Computed values

Within r²SCAN, Sr2Cu3Ga2 in C2/m is found to have a states at the Fermi level of 0.50 per eV per atom. Within r²SCAN, CaZn(AsO4)(OH) in P2_12_12_1, No. 19 (remark: without LO-TO splitting) is found to have a highest zone-center phonon of 3424 cm⁻¹. Within r²SCAN, TiNbGe2Sb2 in P4mm, No. 99 is found to have a states at Fermi level with spin-orbit coupling of 0.33 per eV per atom. Sm(NH2SO3)3·H2O in P-1, No. 2 was studied in r2SCAN+rVV10, where its electron effective mass equals 2.40 electron masses.